Calculated properties

r2SCAN gives the (110) surface of Cu2HgSnSe3S (Cm) (ending in Se over Cu and, on the other side, ending in Hg over Se) a surface energy γ̄ (mean of top and bottom surfaces) of 0.48 J/m² and a mean direction-averaged surface stress (tensile positive) of 0.8 N/m.
r2SCAN gives HoH₃ (P-3c1) a volume-specific absorption cross-section σ_abs/V of a small sphere in H₂O (400–700 nm) of 3.6 μm²/μm³ and a volume-specific absorption cross-section σ_abs/V of a small sphere in H₂O (700–1350 nm) of 0.01 μm²/μm³.
DD-PBE0 gives ordered Mg₀.₅Zn₀.₅InF₃ (Fm-3m) a calculated E_gap of 4.44 eV.
r2SCAN predicts that BaIrSn₃ (I4mm) has a calculated band gap in the presence of spin-orbit coupling of 0.00 eV.
SCAN+rVV10 gives SrMgPdGe₂ (I-4m2) a DOS near E_F (about ±0.2 eV) of 0.324 states/eV per atom.
r2SCAN gives VCrMnGa (F-43m) a solar absorptance α_s (opaque) of 47 %, a daylight transmittance of a 10 nm film of 20 % and a mean imaginary part of the interband dielectric function from 800 to 2500 nm of 29.
As measured, FeZn7 (δ1, P63/mmc) has a density of 7.25 g/cm³. r2SCAN predicts that FeZn₇ (Fm-3m) has a shear modulus of elasticity of 39.1 GPa, a Young's modulus (Y) of 104 GPa, a Poisson ratio of 0.33, a crystal density of 7.86 g/cc, a K of 102 GPa and an A^U of 0.53.
r2SCAN+U predicts that NaNpO₂(CO₃) (Pmn2₁) has an absolute difference between majority- and minority-spin VBM energies of 1.18 eV and a width of the fully spin-polarized energy window above the CBM of 0.26 eV.